Compound & Space group & Functional & Remark & Result \\
\hline
Ca$_3$Cu$_2$O$_4$Br$_2$ & I4/mmm & DFT (PBE) & - & unit-cell volume 389.2 Å³; number of formula units Z 2; volume per atom 17.69 Å³ \\
Ru$_3$P$_4$ & C2/m & r²SCAN+rVV10 & - & unit-cell volume 195.0 Å³; number of formula units Z 2 \\
Ag$_3$Zn$_3$Ga$_2$ & Pmm2 & PET-OMat-S (machine-learned potential) & - & unit-cell volume (Z = 1) 133.1 Å³ \\
beta-MoB & - & r2SCAN meta-GGA & - & unit-cell volume (Z = 4) 82.39 Å³ \\
CuSn$_2$GaO$_4$ & C2/m & optB88-vdW & - & unit-cell volume 239.3 Å³; number of formula units Z 2; volume per atom 14.95 Å³ \\
Ag$_2$HfCl$_6$ & P$\bar{3}$1m & DFT (PBEsol) & - & unit-cell volume (Z = 1) 209.3 Å³; volume per atom 23.26 Å³ \\
Ag$_3$AsO$_4$ & P$\bar{4}$3n & PET-MAD-S 1.6 (machine-learned potential) & - & unit-cell volume 232.3 Å³; number of formula units Z 2 \\
TaNi$_7$ & Fm$\bar{3}$m & DFT (PBEsol) & - & unit-cell volume 357.6 Å³; number of formula units Z 4 \\
Ag$_2$Cu$_2$Al & Immm & DFT (PBE) & - & unit-cell volume 149.7 Å³; number of formula units Z 2 \\
NiAgAl$_3$ & P3m1 & DFT-LDA & - & unit-cell volume 223.9 Å³; number of atoms in the cell 15; volume per atom 14.93 Å³ \\
MgCd$_3$Zn$_2$Te$_6$ & Cm & HSE06 hybrid DFT & - & unit-cell volume (Z = 2) 789.1 Å³ \\
Mo$_3$P$_2$ & P4/mbm & LAK & - & unit-cell volume 144.3 Å³; number of formula units Z 2 \\
NaAuC2N2 & R-3 & r2SCAN meta-GGA & - & unit-cell volume (hexagonal axes) 932.9 Å³; number of atoms in the cell 54 \\
SrInCrO$_4$ & I4mm & CHGNet 0.3.0 (machine-learned potential) & not the ground state & unit-cell volume (14 atoms) 180.7 Å³ \\
Ni$_9$Pt$_2$Ge & P4/mmm & r2SCAN meta-GGA & - & unit-cell volume (Z = 1) 139.3 Å³ \\
Hf4PtS10 & C2/m & rVV10 & - & unit-cell volume (Z = 2) 664.1 Å³ \\
NbC & P$\bar{6}$m2 & r2SCAN meta-GGA & - & unit-cell volume 23.19 Å³; number of atoms in the cell 2 \\
LaNi$_4$Au & P$\bar{6}$m2 & r2SCAN meta-GGA & - & unit-cell volume 93.28 Å³; number of atoms in the cell 6; volume per atom 15.55 Å³ \\
HfAuAl & Amm2 & r²SCAN+D3(BJ) & - & unit-cell volume (6 atoms) 106.4 Å³ \\
eta-AuSn4 & Ccce & vdW-DF3-opt2 & - & unit-cell volume 513.4 Å³; number of formula units Z 4 \\
Ta$_2$WCO$_2$ & Amm2 & PET-MAD-S 1.6 (machine-learned potential) & - & unit-cell volume (Z = 2) 130.7 Å³; volume per atom 10.89 Å³ \\
ZrNbCN & P4/mmm & DFT (PBEsol) & - & unit-cell volume 45.98 Å³; number of formula units Z 1; volume per atom 11.49 Å³ \\
MnPtP & Pnma & r2SCAN meta-GGA & - & unit-cell volume (12 atoms) 176.9 Å³; volume per atom 14.74 Å³ \\
Pb$_4$HgSnS$_6$ & P$\bar{3}$m1 & DFT (PBE) & - & unit-cell volume 308.1 Å³; number of formula units Z 1; volume per atom 25.68 Å³ \\
RuPdCuGe & F$\bar{4}$3m & r2SCAN meta-GGA & - & unit-cell volume 213.4 Å³; number of atoms in the cell 16 \\
AlBN$_2$ & Pmmn & rev-vdW-DF2 & - & unit-cell volume 75.88 Å³; number of atoms in the cell 8; volume per atom 9.485 Å³ \\
Sr$_3$BiS$_4$ & I4/mmm & r2SCAN meta-GGA & - & unit-cell volume 436.8 Å³; number of formula units Z 2 \\
rock-salt CaO & Fm$\bar{3}$m & r²SCAN+rVV10 & - & unit-cell volume 109.2 Å³; number of formula units Z 4 \\
YLuPdZnO$_6$ & R3 & BEEF-vdW & - & unit-cell volume (hexagonal axes, Z = 3) 370.7 Å³ \\
cubic double perovskite Sr$_2$MgWO$_6$ & - & DFT (PBEsol) & - & unit-cell volume (Z = 4) 489.5 Å³; volume per atom 12.24 Å³ \\
beta-TaON & P21/c & HSE06+D3 & - & unit-cell volume (12 atoms) 124.8 Å³ \\
Ca$_2$Cu$_2$In & Immm & PET-MAD-S 1.6 (machine-learned potential) & - & unit-cell volume 222.0 Å³; number of formula units Z 2; volume per atom 22.20 Å³ \\